## BiTeF in P63mc, +2% biaxial strain in the (0001) plane
PBEsol results
lowest Γ-point phonon frequency excluding acoustic modes (imaginary reported as negative): 11.24 1/cm
mean high-frequency relative permittivity: 9.716
static refractive index n(0) averaged over directions: 3.117

## monoclinic Cs3KN6Re2 in C2/m
r2SCAN results
phononic thermal conductivity κ_ph parallel to the crystallographic a axis at 300 K from the BTE at the r2SCAN level: 0.64 W/m·K
κ_L along b at 300 K (r2SCAN, phonon BTE): 1.95 W/m·K
κ_ph ∥ c (300 K, BTE, r2SCAN): 0.74 W/m·K
phonon mean-free-path at a normalised accumulated thermal conductivity of 0.5 at 300 K (Peierls–Boltzmann equation, r²SCAN): 10.7 nm
isotopically pure average lattice thermal conductivity at 300 K (r2SCAN, BTE): 1.11 W/m·K
four-phonon scattering fraction for heat-carrying modes at 300 K from the Boltzmann transport equation with r2SCAN: 15.2 %

## monoclinic BrCl3Fr6H2 in Cm
HSE06 results
remark: doubtful
harmonic mean of the directional hole effective masses: 6.982 m0

## tetragonal Cl6KRbTi in I-4, same cell size and shape as RbKZrCl6
LAK results
remark: doubtful
harmonic mean of the directional hole effective masses: 2.742 m0

## orthorhombic Hf2In3Mg3 in Pmmm
r2SCAN results
bulk resistivity times mean free path along the axis where the product is largest: 21.8 ×10⁻¹⁶ Ω m²

## GdNi12B6 in Cmc21, 155Gd Mössbauer spectrum
r2SCAN results
Gd isomer shift relative to the SmPd3 source: 0.52 mm/s
nuclear quadrupole coupling constant of gadolinium: -2.13 mm/s
principal component of the electric field gradient at the gadolinium site: -4.85 ×10²¹ V/m²
electric field gradient asymmetry η at the gadolinium nucleus: 0.77

## C14H12F12I2N2 in P-1, at 6 GPa
optB88-vdW results
remark: doubtful
harmonic mean of the directional hole effective masses: 3.091 m0

## tetragonal Ag5CaMg4 in P4/mmm
r2SCAN results
bulk modulus: 62 GPa

## trigonal Ir2O6Sr in P-31m
r2SCAN results
ratio of bulk to shear moduli (K/G): 2.57
speed of longitudinal sound waves: 4.63 km/s
transverse wave speed c_T: 2.34 km/s
average elastic wave velocity v_m: 2.63 km/s
Debye temperature: 324 K
minimum lattice thermal conductivity: 0.89 W/m·K

## monoclinic CuGa2La8 in C2/m
r2SCAN results
occupation n_5d per La atom: 2.3
DOS-weighted average of E − E_F over occupied La 5d states: -1.25 eV
occupation n_4f per La atom: 0.1
DOS-weighted average of E − E_F over occupied La 4f states: -0.87 eV
occupation n_3d per Cu atom: 9.6
DOS-weighted average of E − E_F over occupied Cu 3d states: -3.27 eV

## rhombohedral Br6Cu2Li3 in R-3m
r2SCAN+rVV10 results
μ_Cu: 0.31 μ_B

## monoclinic Cl6RbTa in C2/c, for T = 300 K
r2SCAN+rVV10 results
lattice contribution to the thermal conductivity along a within one grain of size 100 nm: 0.45 W/m·K
single-grain lattice thermal conductivity κ_l (b axis, 100 nm grain): 0.39 W/m·K
κ_L along c in a single 100 nm grain: 0.41 W/m·K